Simulation summary

When HfTiMnNiSi2 (space group P21/m, No. 11) is calculated with r2SCAN+rVV10, the K_0 is 160 GPa.
When BaLaPd4Ge2Si2 (space group P4/mmm, No. 123) is calculated with r2SCAN, the K_0 is 79 GPa.